Sn6CuPt3 (space group R-3m, No. 166) was studied in PET-OMat-S (machine-learned potential), where its unit-cell volume (hexagonal axes, 30 atoms) equals 663.7 Å³.